First-principles data

Zn$_7$SSe$_6$ (Imm2, orthorhombic) by DFT-PBEsol → unit-cell volume 614.4 Å³, number of atoms in the cell 28
BaSrYRuO$_6$ (F-43m, cubic) by DFT-r2SCAN → unit-cell volume (Z = 4) 570.0 Å³, volume per atom 14.25 Å³
Si (P42/mnm) by AM05 → unit-cell volume (12 atoms) 275.2 Å³
Bi$_3$InTa$_4$O$_{16}$ (P1, triclinic) by DFT-r2SCAN → unit-cell volume 315.6 Å³, number of formula units Z 1
Ca12Ni2Zn3 (I4/mmm) by DFT-r2SCAN → unit-cell volume (Z = 2) 1031 Å³
sillenite Bi$_{12}$SiO$_{20}$ by PBE0 → unit-cell volume 1049 Å³, number of atoms in the cell 66
GdOsIr (Imma, orthorhombic) by DFT-r2SCAN → unit-cell volume (12 atoms) 217.4 Å³
Ta12WO33 (C2) by DFT-r2SCAN → unit-cell volume (Z = 2) 1271 Å³
MnRh (Pm-3m, cubic) by PET-OMat-S (machine-learned potential) → unit-cell volume (Z = 1) 27.80 Å³
Ba$_2$ZrTiO$_6$ (Fm-3m, cubic) by LAK → unit-cell volume 565.4 Å³, number of atoms in the cell 40
Ba$_4$AgZn (P4/mmm, tetragonal) by DFT-HSE06 → unit-cell volume 269.2 Å³, number of formula units Z 1
NiCuSb$_2$ (P-3m1, trigonal) by DFT-r2SCAN → unit-cell volume 73.04 Å³, number of formula units Z 1
Cd$_4$Ti$_5$N$_4$ (P-3m1, trigonal) by DFT-r2SCAN → unit-cell volume 174.8 Å³, number of atoms in the cell 13
Ca$_4$RuN$_4$ (P-1, triclinic) by SevenNet-0 (machine-learned potential) → unit-cell volume 285.8 Å³, number of atoms in the cell 18
Pt3Hg3Sn2 (Pm) by PET-OMat-S (machine-learned potential) → unit-cell volume 169.4 Å³, number of atoms in the cell 8, volume per atom 21.18 Å³
LaScNi$_2$Ga$_2$ (C2/m, monoclinic) by HSE12s → unit-cell volume 221.9 Å³, number of atoms in the cell 12
YCo3NiSn6 (Cm) by DFT-PBEsol → unit-cell volume 407.6 Å³, number of atoms in the cell 22, volume per atom 18.53 Å³
HfP$_2$O$_6$Cl$_2$ (P-3m1, trigonal) by vdW-DF-C09 (remark: doubtful: it relaxed to a cell whose proportions differ from the given one's by over 8%) → unit-cell volume (Z = 1) 166.8 Å³
Ba4Hg2AsP3 (Cm) by MACE-MPA-0 (machine-learned potential) → unit-cell volume (20 atoms) 636.0 Å³
Hf1 Nb1 O6 Sr2 (P4/mmm) by DFT-PBEsol → unit-cell volume (Z = 1) 133.6 Å³
La$_3$Al (Cmcm, orthorhombic) by DFT-PBE → unit-cell volume (16 atoms) 509.4 Å³
Fe$_3$MoAl$_2$ (P3m1, trigonal) by MACE-MPA-0 (machine-learned potential) → unit-cell volume 77.65 Å³, number of atoms in the cell 6, volume per atom 12.94 Å³
perovskite-type LaRh$_3$B by DFT-r2SCAN → unit-cell volume (5 atoms) 77.42 Å³
WRu12 (Im-3) by PET-OMat-S (machine-learned potential) → unit-cell volume 377.2 Å³, number of formula units Z 2